[r²SCAN+rVV10] K2P3 (space group Fmmm): mean Bader charge (K) = 0.79 e, mean Bader charge (P) = -0.53 e
[r²SCAN+rVV10 with HSE06 band edges] PtSe2/MgPSe3 vdW heterojunction (remark: this method failed a lab check: barrier for holes): hole barrier from the lower sheet into the upper = -0.791 eV
[r²SCAN] BaRhIn (space group P21/c): mean Bader basin volume (Ba) = 29.5 Å³, mean Bader basin volume (Rh) = 27.9 Å³, mean Bader basin volume (In) = 30.9 Å³
[r²SCAN+rVV10] NaCl-type ThAs: energy of formation = -1.6 eV per atom
[SevenNet-l3i5 (machine-learned potential)] MgHg2Zn3Te6 (space group P3m1), -2.4% biaxial strain in the (10-10) plane: energy relative to the unstrained cell = 7.099 meV/atom, mean in-plane stress, positive in tension = -1.435 GPa
[r²SCAN+U] CaV2O5 (space group Pmmn): mean phonon frequency (Ca) = 206 cm-1, mean phonon frequency (V) = 369 cm-1, mean phonon frequency (O) = 442 cm-1
[r²SCAN] ScRu3Ga2 (space group Cmmm) (remark: metallic, and in good metals electrons carry most of the heat): bulk over shear modulus = 2.17, longitudinal sound speed = 5.69 km/s, transverse sound speed = 3.04 km/s, mean sound speed = 3.40 km/s, Debye temperature = 415 K, minimum lattice thermal conductivity = 1.1 W/(m K)
[PBEsol, with HSE06's band energies] SiP (space group P63/mmc), carriers: holes: acoustic phonons' share of the holes' resistance, to the nearest 5% = 10 %, holes' density-of-states mass on HSE06's bands = 1.53 mₑ
[PBEsol+DMFT] RuCoAl (space group Cmcm): largest lasting moment of a d shell in the paramagnet = 1.139 μB, largest instantaneous moment of a d shell = 1.720 μB, mass enhancement of the quasiparticles = 2.580
[r²SCAN] Cu2InGaO4 (space group P2/m): shear modulus (Hill average) = 50.04 GPa, Young's modulus (Hill average) = 135.5 GPa, Poisson's ratio (Hill average) = 0.354, longitudinal speed of sound in a polycrystal = 5.918 km/s, transverse speed of sound in a polycrystal = 2.813 km/s
[r²SCAN+U shifted to the HSE06 gap] CaFeZrNbO7 (space group Cc): refractive index at 589 nm (at 7° from a) = 2.16, refractive index at 589 nm (along b) = 2.21, refractive index at 589 nm (nearly perpendicular to the ab plane) = 2.24
[r²SCAN+U] CuSiO3 (space group P-1) (remark: the magnetic order is undecided): net moment = 0.0 μB per atom
[r²SCAN] Hf2N2O (space group C2/m), +1% biaxial strain in the (001) plane: volume = 12 Å³ per atom
[r²SCAN] La2Pt4AgSn3 (space group P-4m2): states at the Fermi level = 0.51 per eV per atom
[r²SCAN] Ni5Zn4In (space group P4/mmm): field gradient Vzz (In) = -4.79 ×10²¹ V/m², field gradient's asymmetry (In) = 0.00, quadrupole coupling size (In) = 89.4 MHz, highest NQR line (In) = 14.9 MHz
[r²SCAN] VNi3Ga2 (space group P4/mmm): quadrupole coupling size (Ga) = 5.59 MHz, highest NQR line (Ga) = 2.79 MHz
[GGA-PBEsol] BaMgCu (space group P4/nmm): density of states within about 0.2 eV of the Fermi level = 0.755 states/eV per atom, shear modulus (Hill average) = 10.96 GPa, Young's modulus (Hill average) = 27.73 GPa, elastic constant C11 = 41.76 GPa, elastic constant C12 = 17.37 GPa, elastic constant C13 = 14.55 GPa
[r²SCAN] CuCl (space group Pa-3): rms displacement along one axis at 298 K (Cu) = 0.143 Å, rms displacement along one axis at 298 K (Cl) = 0.114 Å
[r²SCAN] MgTi4GaC2 (space group P-6m2): permittivity at 633 nm (ε1) = 3.8, permittivity at 633 nm (ε2) = 16
[r²SCAN] langasite-type La3Ga5GeO14: strongest infrared line = 486 cm-1, strongest infrared line's intensity = 1880 km/mol, total infrared intensity = 16082 km/mol, highest polar longitudinal frequency = 760 cm-1
[HSE06 + SOC] RbBrO3 (space group R3m), conduction electrons: Seebeck coefficient at 600 K (doping 1e+18 per cm³) = -579 μV/K, Seebeck coefficient at 600 K (doping 1e+19 per cm³) = -383 μV/K, Seebeck coefficient at 600 K (doping 1e+20 per cm³) = -205 μV/K, Seebeck coefficient at 600 K (doping 1e+21 per cm³) = -89 μV/K
[rVV10] Ti2ZrMoTe8 (space group P2/m), freestanding sheet, 1 layer (remark: not the ground state): cleavage energy = 0.5 J/m²
[r²SCAN] ZrTi2Zn (space group P4/mmm): quadrupole coupling size (Ti) = 3.15 MHz, highest NQR line (Ti) = 0.651 MHz, field gradient Vzz (Zn) = 0.77 ×10²¹ V/m², field gradient's asymmetry (Zn) = 0.00, quadrupole coupling size (Zn) = 2.28 MHz, highest NQR line (Zn) = 0.684 MHz
[r²SCAN+rVV10] MgBeTe2 (space group I-42d), at 300 K: median free path (heat carriers) = 93 nm, median speed (heat carriers) = 2.0 km/s, median lifetime (heat carriers) = 47 ps